First-principles data

r²SCAN run on strontium disilicide (P6_3/mmc, No. 194) finished: energy per atom referenced to the I41/amd structure = 28.14 meV per atom